{"compound": "hexagonal C2Hf2InTa", "space_group": "P63/mmc", "method": "DFT-r2SCAN", "mean energy of the filled indium 5p states measured from the Fermi level [eV]": -2.88, "electron occupation of the 2p subshell per carbon atom": 3.3, "mean energy of the filled carbon 2p states measured from the Fermi level [eV]": -4.37}